Formula & Space group & Functional & Conventional cell volume [Å³] & Number of formula units Z \\
\hline
CaCdAsBr & Pmm2 & PET-OMAD-S (machine-learned potential) & 134.9 & 1 \\